crystal & symmetry & theory & result \\
\hline
K2 S2 Zn1 & Ibam, #72 & PET-OMAD-S (machine-learned potential) & conventional cell volume 510.9 Å³; number of atoms in the cell 20 \\
Nb1 P2 Ta1 & Imm2, #44 & r2SCAN & volume of the unit cell 127.0 Å³; number of formula units Z 2 \\